Calculated properties

* intermetallic Hf₄FeZn (P4/mcc, No. 124): r2SCAN unit cell volume (Z = 2) 227.5 Å³
* strontium palladium scandium oxide SrPdSc₂O₆ (P6₃/mcm, No. 193): r2SCAN volume of the unit cell (Z = 2) 298.2 Å³